Simulation summary

With HSE06, we obtain for BaSr3In4N4 in #107 a cell volume V of 518.9 Å³ and a number of formula units Z of 2. With r2SCAN+rVV10, we obtain for Sr3Al2P4 in C2/c a unit cell volume (36 atoms) of 888.5 Å³ and a volume per atom of 24.68 Å³. With rVV10, we obtain for Hf5ZrSe3 in #146 a unit cell volume (hexagonal axes, Z = 3) of 588.8 Å³. With MACE-MPA-0 (machine-learned potential), we obtain for Co5Al6 in #71 a conventional cell volume (22 atoms) of 272.9 Å³ and a volume per atom of 12.40 Å³. Calculations on CuScS2 in #166 with r2SCAN+rVV10 yield a volume of the unit cell (hexagonal axes, Z = 3) of 201.6 Å³ and a volume per atom of 16.80 Å³. With r2SCAN, we obtain for Zr3Ni4As4 in #71 a unit cell volume (Z = 2) of 333.1 Å³. With rev-vdW-DF2, we obtain for Hf2In2C in #166 a conventional cell volume (hexagonal axes, 15 atoms) of 292.3 Å³. With r2SCAN, we obtain for Rh4AgIn5 in #156 a cell volume of 189.5 Å³ and a number of formula units Z of 1. Calculations on Bi2Zn3B7N7 in #143 with r2SCAN yield a unit cell volume (19 atoms) of 417.4 Å³. With r2SCAN, we obtain for Sc5Ga2N7 in C2/m a conventional cell volume of 304.9 Å³ and a number of atoms in the cell of 28. Calculations on Sr2MgUS5 in #36 with r2SCAN yield a unit-cell volume (Z = 4) of 882.4 Å³. Calculations on Cs2MgGeTe2Se2 in #113 with HSEsol yield a unit cell volume of 546.6 Å³ and a number of formula units Z of 2. Calculations on Ti3B2O in #12 with PBEsol yield a volume of the unit cell (24 atoms) of 252.6 Å³. With r2SCAN, we obtain for MgZrIrAl in F-43m a unit cell volume (16 atoms) of 264.2 Å³ and a volume per atom of 16.51 Å³. Calculations on Li8CdTl3 in Cm with r2SCAN yield a volume of the unit cell (Z = 2) of 450.2 Å³ and a volume per atom of 18.76 Å³. With PET-OMAD-S (machine-learned potential), we obtain for Ta12AlSi5C6 in #189 a unit cell volume (Z = 1) of 327.1 Å³. With r2SCAN, we obtain for calcium metagermanate (CaGeO3) in #148 a volume of the unit cell (hexagonal axes, 30 atoms) of 347.4 Å³. Calculations on lead scandium tantalum oxide (Pb2ScTaO6) in #123 with r2SCAN yield a conventional cell volume of 134.9 Å³ and a number of atoms in the cell of 10. Calculations on Be6GeO8 in P-42m with r2SCAN yield a conventional cell volume of 117.0 Å³ and a number of atoms in the cell of 15. With PBEsol, we obtain for hexagonal lanthanum trichloride a volume of the unit cell of 206.0 Å³ and a number of formula units Z of 2. With PBEsol, we obtain for MgSn2Se2Te in #42 a volume of the unit cell (Z = 4) of 628.7 Å³. With HSE06, we obtain for B2AsSb in #160 a unit cell volume (hexagonal axes) of 377.3 Å³, a number of formula units Z of 6 and a volume per atom of 15.72 Å³. Calculations on ScCuO2 in #12 with PBEsol yield a unit-cell volume (Z = 2) of 100.8 Å³. With r2SCAN, we obtain for LaYSbTe in R3m a volume of the conventional unit cell (hexagonal axes) of 386.1 Å³ and a number of atoms in the cell of 12. Calculations on PtSbSe2S2 in #156 with r2SCAN+rVV10 yield a volume of the conventional unit cell of 270.0 Å³, a number of formula units Z of 2 and a volume per atom of 22.50 Å³. With PET-MAD-S 1.6 (machine-learned potential), we obtain for Sc3La in #225 a cell volume V (16 atoms) of 438.8 Å³. With PET-OMAD-S (machine-learned potential), we obtain for MnFeNi in #156 a unit cell volume of 30.46 Å³ and a number of atoms in the cell of 3. With PBEsol, we obtain for Zr2SiGe in #47 a unit cell volume of 72.48 Å³, a number of formula units Z of 1 and a volume per atom of 18.12 Å³. With r2SCAN, we obtain for Sc3RhZn2 in #123 a volume of the conventional unit cell (Z = 1) of 106.9 Å³. With PBE, we obtain for AlNbO4 in Pmma a volume of the unit cell (12 atoms) of 160.7 Å³ and a volume per atom of 13.39 Å³. Calculations on CsKTeSe in #156 with rSCAN yield a cell volume V of 178.4 Å³ and a number of formula units Z of 1. Calculations on In2GaAlSb4 in #160 with PBE0+SOC yield a conventional cell volume (hexagonal axes) of 766.3 Å³, a number of formula units Z of 3 and a volume per atom of 31.93 Å³.